Simulation summary

[the study of adsorption in HSE06+D4 (starting from r²SCAN+rVV10's structures)] cubic magnesium germanide(110): adsorption energy ΔE_O calculated with HSE06+D4 = -0.41 eV, adsorption energy ΔE_S calculated with HSE06+D4 = -1.26 eV, E_ads(O) − E_ads(S) (HSE06+D4) = 0.848 eV